DFT results

Within r²SCAN+rVV10, NH₄F-III is found to have an energy separation between the two highest valence bands of 0.00 eV. Within r²SCAN+rVV10, Ca3CdSe4 (P4/mmm) is found to have an energy separation between the two highest valence bands of 0.48 eV. As1 Br1 Cl6 Cs2 (#225) was studied in r²SCAN+rVV10, where its energy separation between the two highest valence bands equals 0.00 eV. Be2 Cu1 Ga1 S4 (#121) was studied in r²SCAN, where its energy separation between the two highest valence bands equals 0.00 eV. C₁₁H₁₃NO₃S (#2) was studied in r²SCAN+rVV10, where its energy separation between the two highest valence bands equals 0.01 eV. Within r²SCAN+rVV10, Cs2 Sb2 Zr1 (#72) is found to have an energy separation between the two highest valence bands of 0.66 eV. Ca2MgBi2 (Ibam) was studied in r²SCAN+rVV10, where its energy separation between the two highest valence bands equals 0.01 eV. Br6 Rb1 Y1 Zn1 (#149) was studied in r²SCAN+rVV10, where its energy separation between the two highest valence bands equals 0.00 eV.